DFT results

Cd5 Hg1 S3 Se3 (No. 156)
functional: r²SCAN
unit cell volume (12 atoms): 326.2 Å³